hexagonal SZn by PBE → volume of the unit cell (Z = 2) 80.81 Å³, volume per atom 20.20 Å³